compound & space group & theory & remark & result & experiment \\
\hline
β-gallium oxide hydroxide & - & r²SCAN & - & energy above hull 14 meV/atom; cohesive energy 4.42 eV/atom; density 5.41 g/cm³ & GaO(OH) (orthorhombic, Pnma): density = 5.2 g/cm³ \\
Cu2GaF6 & Pnnm, #58 & r2SCAN+U & - & energy above hull 77 meV/atom; density 4.57 g/cm³ & - \\
CoP4O12 & P-1, #2 & r2SCAN+U & - & energy above hull 84 meV/atom; density 2.72 g/cm³ & - \\
C16H48Si8 & P-1, #2 & r2SCAN+rVV10 & - & energy above hull 57 meV/atom; cohesive energy 4.00 eV/atom; density 1.10 g/cm³ & - \\
Ba2GeSe4 & P2_1/m, #11 & r2SCAN+rVV10 & - & energy above hull 0.0 meV/atom; cohesive energy 4.36 eV/atom; density 5.13 g/cm³ & - \\
Na8P8O24·6H2O & P-1, #2 & r²SCAN & - & energy above hull 30 meV/atom; cohesive energy 4.55 eV/atom; density 2.21 g/cm³ & - \\
TlPbSeI & R3m, #160 & r2SCAN+rVV10 & - & energy above hull 54 meV/atom; cohesive energy 3.05 eV/atom; density 7.38 g/cm³; formation energy with spin-orbit coupling -0.551 eV/atom & - \\
CsPuCl6 & C2/m, #12 & r2SCAN+rVV10 & - & energy above hull 67 meV/atom; cohesive energy 3.50 eV/atom; density 3.66 g/cm³; formation energy with spin-orbit coupling -1.992 eV/atom & - \\
Ba3V2N4 & Imma, #74 & r²SCAN & - & energy above hull 94 meV/atom; cohesive energy 4.94 eV/atom; density 5.12 g/cm³ & - \\
AuTaS3 & Pnma, #62 & r²SCAN & - & energy above hull 84 meV/atom; cohesive energy 4.74 eV/atom; density 7.20 g/cm³; formation energy with spin-orbit coupling -0.687 eV/atom & - \\
Li2UI6 & P-31c & r2SCAN+rVV10 & - & energy above hull 0.0 meV/atom; cohesive energy 3.22 eV/atom; density 5.18 g/cm³; formation energy with spin-orbit coupling -1.215 eV/atom & - \\
K2TlAgBr4 & Cmcm & r2SCAN+rVV10 & - & energy above hull 45 meV/atom; cohesive energy 2.96 eV/atom; density 4.43 g/cm³; formation energy with spin-orbit coupling -1.272 eV/atom & - \\
Na2TiI6 & P2_1/c, #14 & r2SCAN+rVV10 & - & energy above hull 27 meV/atom; cohesive energy 2.86 eV/atom; density 4.58 g/cm³; formation energy with spin-orbit coupling -1.083 eV/atom & - \\
CsIn4I5 & C2/m & r2SCAN+rVV10 & - & energy above hull 70 meV/atom; cohesive energy 2.57 eV/atom; density 4.66 g/cm³; formation energy with spin-orbit coupling -0.692 eV/atom & - \\
FrNiCl3 & P6_3/mmc, #194 & r2SCAN+U+rVV10 & - & energy above hull 0.0 meV/atom; density 4.80 g/cm³; formation energy with spin-orbit coupling -1.584 eV/atom & - \\
paralaurionite (lead chloride hydroxide) & - & r2SCAN+rVV10 & - & energy above hull 0.0 meV/atom; cohesive energy 3.73 eV/atom; density 6.25 g/cm³; formation energy with spin-orbit coupling -1.253 eV/atom & density = 6.28 g/cm³ (paralaurionite, single crystal, calculated from X-ray cell); Pb(OH)Cl (laurionite, Pnma): formation enthalpy = -110.1 kcal/mol \\
Ag2TcBr6 & R-3, #148 & r2SCAN+rVV10 & - & energy above hull 0.0 meV/atom; cohesive energy 2.95 eV/atom; density 5.49 g/cm³ & - \\
C17H13F4NO & P-1, #2 & r2SCAN+rVV10 & - & energy above hull 253 meV/atom; cohesive energy 5.13 eV/atom; density 1.62 g/cm³ & - \\
PbSc2(SeO3)4 & P1, #1 & r²SCAN & - & energy above hull 0.0 meV/atom; cohesive energy 4.63 eV/atom; density 4.57 g/cm³; formation energy with spin-orbit coupling -1.712 eV/atom & - \\
CsAlVO(PO4)2·H2O & P2_1/c, #14 & r2SCAN+U & - & energy above hull 0.0 meV/atom; density 3.26 g/cm³ & - \\
DyAgTe2 & P-42_1m, #113 & r2SCAN+rVV10 & 4f levels left out & energy above hull 0.0 meV/atom; density 7.52 g/cm³; formation energy with spin-orbit coupling -1.064 eV/atom & density = 7.5 g/cm³ (tetragonal, AgGdTe2 type, X-ray) \\
Cs4BaP6O18 & P31c, #159 & r²SCAN & - & energy above hull 0.0 meV/atom; cohesive energy 5.17 eV/atom; density 3.58 g/cm³ & - \\
RbAsSeO6 & P312, #149 & r²SCAN & - & energy above hull 36 meV/atom; cohesive energy 3.75 eV/atom; density 4.29 g/cm³ & - \\
SrCa2CuF8 & P-1, #2 & r2SCAN+U & - & energy above hull 57 meV/atom; density 3.84 g/cm³ & - \\
BaHgNpBr6 & P312, #149 & r2SCAN+rVV10 & - & energy above hull 191 meV/atom; cohesive energy 3.50 eV/atom; density 4.70 g/cm³; formation energy with spin-orbit coupling -1.624 eV/atom & - \\
K4LiPu3O12 & P1 & r2SCAN+U & - & energy above hull 8 meV/atom; density 5.88 g/cm³ & - \\
Tl3LaSm2Te6 & C2/m & r2SCAN+rVV10 & 4f levels left out & energy above hull 1 meV/atom; density 7.03 g/cm³; formation energy with spin-orbit coupling -1.237 eV/atom & - \\
trivanadium pentoxide & P-1, #2 & r2SCAN+U & - & energy above hull 0.0 meV/atom; density 4.69 g/cm³ & V3O5 (Magnéli phase, P2/c): density = 4.76 g/cm³ \\
SrPdO3 & R-3c & r²SCAN & - & energy above hull 55 meV/atom; cohesive energy 4.46 eV/atom; density 6.52 g/cm³ & - \\
SrZnF4 & I4/mcm, #140 & r²SCAN & - & energy above hull 59 meV/atom; cohesive energy 4.49 eV/atom; density 4.46 g/cm³ & - \\
ZnRuTaO6 & P42nm & r²SCAN & - & energy above hull 33 meV/atom; cohesive energy 5.60 eV/atom; density 7.38 g/cm³; formation energy with spin-orbit coupling -1.960 eV/atom & - \\
Ba3MgRe2O9 & P-3m1, #164 & r²SCAN & - & energy above hull 10 meV/atom; cohesive energy 5.81 eV/atom; density 8.00 g/cm³; formation energy with spin-orbit coupling -2.577 eV/atom & - \\